Simulation summary

| Formula | Symmetry | Method | Result |
|---|---|---|---|
| Rb₂Ag₂ThO₄ | C2/m, #12 | r2SCAN+D3(BJ) | cell volume 345.2 Å³; number of atoms in the cell 18; volume per atom 19.18 Å³ |
| Mg₃Cd₂Se₅ | I4̄m2, #119 | vdW-DF-cx | cell volume V 545.9 Å³; number of formula units Z 2 |
| RbGaSn₂F₈ | P1̄, #2 | r2SCAN+rVV10 | volume of the conventional unit cell 190.7 Å³; number of atoms in the cell 12 |
| LiHSe | Cc, #9 | DFT (PBEsol) | unit cell volume (12 atoms) 210.0 Å³ |
| YInAl2 | P4/mmm | r2SCAN meta-GGA | volume of the unit cell (Z = 1) 83.52 Å³; volume per atom 20.88 Å³ |
| Zn₃GaAl₃ | P6₃/m, #176 | r2SCAN meta-GGA | conventional cell volume (14 atoms) 219.0 Å³ |
| HgAlInS₂Te₂ | C2, #5 | r2SCAN meta-GGA | cell volume (Z = 2) 416.7 Å³ |
| Sr2BiNbS6 | P4/mmm | MACE-MPA-0 (machine-learned potential) | cell volume (Z = 1) 265.6 Å³ |